Simulation summary

Crystal	Symmetry	Functional	C24 [GPa]	C25 [GPa]	C26 [GPa]	C34 [GPa]	C35 [GPa]	C36 [GPa]
C10H11NO2	P-1	r²SCAN+rVV10	2.0	2.9	0.5	0.7	-5.8	5.5